Calculated properties

PBEsol gives Zr3PtNiMnAl3 [P-6] a unit cell volume (Z = 1) of 145.4 Å³.
PET-MAD-S 1.6 (machine-learned potential) gives PbSnPo2 [R-3m] a unit cell volume (hexagonal axes, Z = 3) of 429.2 Å³.
SevenNet-0 (machine-learned potential) gives Al2GaN3 [P3m1] a unit cell volume (Z = 1) of 65.99 Å³.
r2SCAN predicts that NaLiCl2 [Amm2] has a unit cell volume of 189.7 Å³ and a number of formula units Z of 2.
PBEsol+D3(BJ) predicts that CsKRb2S2 [P-4m2] has a cell volume V of 214.6 Å³, a number of formula units Z of 1 and a volume per atom of 35.77 Å³.
HSE06 predicts that AlGaNdO6Tb [P-1] has a cell volume V (Z = 2) of 217.4 Å³.
PBEsol predicts that NaLi2O3 [Amm2] has a volume of the unit cell (24 atoms) of 241.4 Å³ and a volume per atom of 10.06 Å³.
PBE gives Sr2NiTeO6 [I4/m] (remark: not the ground state) a unit cell volume (Z = 2) of 255.8 Å³.
PBEsol gives In6P2AsSb3 [Pmm2] a unit cell volume (Z = 1) of 363.2 Å³.
r²SCAN+rVV10 predicts that Au2BiLa4Y [I4/mcm] has a conventional cell volume (Z = 4) of 963.5 Å³ and a volume per atom of 30.11 Å³.
LDA predicts that FNO [P2_12_12_1] has a unit-cell volume (Z = 4) of 152.0 Å³.
r2SCAN gives Ca4LaYSe6 [C2/m] a unit-cell volume of 624.5 Å³ and a number of formula units Z of 2.
r²SCAN+rVV10 gives Si2H(OH) [Cm] a unit-cell volume (10 atoms) of 147.7 Å³.
r2SCAN gives AsFSr2 [Cmcm] a volume of the conventional unit cell (16 atoms) of 461.8 Å³ and a volume per atom of 28.86 Å³.
SCAN+rVV10 gives Ni2CuAl [P4/mmm] a unit cell volume (Z = 1) of 43.75 Å³.
WC gives RbKBaSrBr6 [R3] a unit cell volume (hexagonal axes) of 1223 Å³ and a number of atoms in the cell of 30.